Computed values

crystal & symmetry & case & experiment & functional & remark & result \\
\hline
C6H6Cl2N2OPd & P21/c & - & - & r2SCAN+rVV10 & - & electrons per atom (filled shells, N 2p) 3.3; band centre from the valence band top (filled shells, N 2p) -5.94 eV; electrons per atom (filled shells, H 1s) 0.6; band centre from the valence band top (filled shells, H 1s) -6.36 eV; electrons per atom (filled shells, Cl 3p) 5.5; band centre from the valence band top (filled shells, Cl 3p) -1.97 eV \\
Cu$_2$PbTe$_2$S & Imm2, #44 & - & - & DFT-r2SCAN & - & volume 26.8 Å³ per atom \\
MgMn$_2$WO$_6$ (magnesium manganese tungsten oxide) & P2$_1$/c, #14 & - & - & r2SCAN+U & - & rms displacement at 298 K (Mg, a) 0.073 Å; rms displacement at 298 K (Mg, b) 0.069 Å; rms displacement at 298 K (Mg, c) 0.078 Å; rms displacement at 298 K (Mn, a) 0.092 Å; rms displacement at 298 K (Mn, b) 0.086 Å; rms displacement at 298 K (Mn, c) 0.101 Å \\
Sb2Se3 & R-3c & - & Sb2Se3 (Pnma): refractive index = 4.939 (at 800 nm, crystalline state, ellipsometry), electronic permittivity = 13.7 (in the basal plane) & r2SCAN+rVV10 shifted to the HSE06 gap & - & refractive index at long wavelengths 4.43; electronic permittivity 19.6; refractive index at 589 nm 5.21; birefringence at long wavelengths 0.194; birefringence at 589 nm 0.248; onset of direct absorption at 1 per μm 0.65 eV \\
Y-Sc-Al compound YSc$_5$Al$_6$ & Immm, #71 & - & - & DFT-r2SCAN & - & shear modulus 42.8 GPa; Young's modulus 109 GPa; Poisson ratio 0.27; density 3.32 g/cm³; hydrostatic bulk modulus 78.4 GPa; universal anisotropy index 6.6 \\
Nb$_3$SeBr$_7$ & P3m1, #156 & - & - & r2SCAN+rVV10 & - & mean Bader charge (Nb) 1.49 e; mean Bader charge (Se) -0.69 e; mean Bader charge (Br) -0.54 e \\
Ti4AlN2 & Cmcm & - & - & r2SCAN with the coupling to phonons & - & Sommerfeld coefficient γ in r2SCAN 10.61 mJ/(mol K²) \\
BaNbB$_2$O$_6$ & R$\bar{3}$, #148 & - & - & DFT-HSE06 & - & sizes of the largest moments within atomic spheres (Nb) 0.50 μB \\
Si$_{0.95}$Mg$_{0.05}$O$_x$ glass & - & - & - & r2SCAN+rVV10 & a learned potential made the glass & Cahill-Pohl minimum thermal conductivity at 300 K 1.1 W/(m K); Cahill-Pohl minimum thermal conductivity at high temperature 1.2 W/(m K); longitudinal speed of sound 6.05 km/s; transverse speed of sound 3.65 km/s \\
HfCs$_2$ClBr$_5$ & I4mm, #107 & on the lattice of Cs2TiClBr5 & - & HSE06+BSE & - & binding energy of the lowest direct exciton 1.253 eV; energy of the lowest bright exciton 3.408 eV; refractive index at 589 nm with excitons 2.049 \\
scandium(III) telluride (Sc$_2$Te$_3$) & R$\bar{3}$c, #167 & - & - & OFR2 & - & mean electron effective mass 0.68 electron masses \\
Ga$_3$Ce$_3$Ge$_2$O$_{10}$S$_3$ & P$\bar{6}$2c, #190 & - & - & r2SCAN0 & - & spin moment of Ce 0.94 μB \\